Calculated properties

Ba3Ni2O6 [I4/mmm], (101) surface, 3.8 Å film | BEEF-vdW | WF: 4.06 eV
Y3Cu2 [Cmmm], (111) surface | r2SCAN | WF: 3.34 eV
SrAgCrTe₃ (001) surface [P2₁/m, no. 11], 9.4 Å film | r2SCAN (remark: doubtful) | WF: 5.24 eV
La₅Pt₂O₁₂ (112̄) surface [C2/m, no. 12], top layer O, then PtO₄, O and 5 La | r2SCAN | WF: 4.92 eV
UFe4P12 [Im-3], (100) surface, ending in 4 P over 4 Fe | r2SCAN | WF: 4.93 eV
MgRh₂In (110) surface [Fm3̄m, no. 225] | r2SCAN | WF: 4.41 eV
CaMgAu (001) surface [Pnma, no. 62], top layer Ca, then Au | r2SCAN | WF: 2.82 eV
Nb₆RhPd (321) surface [Pm3̄, no. 200] | r2SCAN | WF: 3.89 eV
Zr4NS, (110) film, about 8 Å thick ({100} on the underlying tetragonal axes), with Te for the outermost S | vdW-DF-cx | WF: 3.00 eV
Ti5CN4 [I4/mmm], (001) surface, 10.6 Å film | r2SCAN | WF: 2.68 eV
Ni₃CoTe₈ (201̄) surface [C2/m, no. 12], no spin | r2SCAN | WF: 4.68 eV
MgZnRhO₄ (110) surface [Imma, no. 74], top layer Zn, then MgRhO₄ | r2SCAN | WF: 4.60 eV
TiMoN (100) surface [P4/nmm, no. 129], 4.6 Å film | MS1 | WF: 3.52 eV
Zr3Ti3GeSi2 [P-62m], (10-10) surface, 6.1 Å film | MGGAC | WF: 3.83 eV
Y₃In (101̄2) surface [P6₃/mmc, no. 194] | PBEsol | WF: 3.22 eV
ScCuGe (101̄0) surface [P6̄2m, no. 189], top layer half a layer of Cu, then ScCuGe | r2SCAN | WF: 4.01 eV
CaCuZnAl (112̄0) surface [R3m, no. 160], 6.4 Å film | PBEsol | WF: 4.02 eV
B2 TiFe (210) surface, no spin | r2SCAN | WF: 3.95 eV
BiSc₆S₄ (100) surface [Cmcm, no. 63], top layer BiSc₆S₄, then BiSc₆S₄ | r2SCAN | WF: 3.08 eV
tungsten diarsenide (010) surface [C2/m, no. 12], 9.9 Å film | TASK | WF: 4.61 eV
NdRuSi2 [P21/m], (001) surface | r2SCAN | WF: 4.42 eV
B2 ScCd (100) surface, top layer Cd, then Sc | r2SCAN | WF: 4.03 eV
TbNiSi₂ (131) surface [Cmcm, no. 63], no spin | r2SCAN | WF: 4.04 eV
Nb5N6 [P63/mcm], (10-10) surface, ending in half a plane of NbN2 over Nb2N2 | r2SCAN | WF: 3.98 eV